Computed values

Sr3PuO6 (#148) was studied in r2SCAN (remark: the magnetic order is undecided), where its largest site-resolved magnetic moment equals 2.08 μ_B, its saturation magnetisation μ_0M_s equals 0.13 T and its E(lowest non-FM order) − E(FM) equals 0.0 meV per magnetic atom.

Within rVV10, pyrite-type PdSe2 is found to have a v_t (polycrystal) of 1.569 km/s and a θ_D^el of 191.1 K.

CaY3In8 (R3m) was studied in PET-OMAD-S (machine-learned potential), where its softest optical mode frequency at q = 0 (negative if unstable) equals 12.83 cm-1.

Within Meep, on r2SCAN+rVV10 with the gap of HSE06, Sc2SnSe4 (#62) is found to have a wire-grid polarisation extinction ratio for 365 nm light of 28.4 dB and a WGP transmittance at 365 nm of 65 %.

La2MoMnSi2C (Cm) was studied in r2SCAN, where its average QTAIM charge of La equals 1.53 e, its average QTAIM charge of Mo equals 0.38 e, its average QTAIM charge of Mn equals 0.44 e, its average QTAIM charge of Si equals -1.15 e and its average QTAIM charge of C equals -1.60 e.

NiCuZn2 (#123) was studied in r2SCAN, where its electron–phonon mass-enhancement parameter λ equals 0.21, its share of the total EPC constant due to the three lowest-frequency phonon branches equals 44 %, its critical temperature for superconductivity equals 0.00 K, its T_c (anisotropic) equals 0.00 K, its phonon-enhanced Sommerfeld coefficient equals 4.6 mJ/(K² mol of formula units) and its electronic density of states N(E_F) for both spin directions equals 0.40 per eV per atom.

Within r2SCAN with HSE06 band edges, Li(i) in Ge(SeO3)2 (#14) (in the growth limit that most favours this defect) (remark: further charges may be stable) is found to have a defect formation energy at mid-gap of 0.92 eV.

Within DD-RSH-CAM, MgCdZn2O4 (#65) (+0.75% shear deformation between [010] and [001]) is found to have a computed min. direct gap of 3.565 eV.

Sr2MgN6C6O6 (#148) was studied in MACE-MPA-0 (machine-learned potential), where its softest optical mode frequency at q = 0 (negative if unstable) equals 74.54 cm-1.

Within r2SCAN+rVV10, K2P3 (#70) is found to have a G of 11.1 GPa, a modulus of elasticity in tension of 28.2 GPa, a ν of 0.28, a D_calc of 2.03 g/cm³, a modulus of hydrostatic compression of 20.6 GPa and a universal anisotropy factor A_U of 0.15.

Within r2SCAN, LaCo2Ge2 (#139) is found to have a largest sphere-integrated spin magnetic moment of 1.15 μ_B.

Conduction electrons in YbI2 (#164) was studied in HSE06 with spin–orbit coupling, where its 900 K Seebeck coefficient when doped to 1e+18 carriers per cubic centimeter equals -706 uV/K, its 900 K Seebeck coefficient when doped to 1e+19 carriers per cubic centimeter equals -508 uV/K, its 900 K Seebeck coefficient when doped to 1e+20 carriers per cubic centimeter equals -313 uV/K and its 900 K Seebeck coefficient when doped to 1e+21 carriers per cubic centimeter equals -135 uV/K.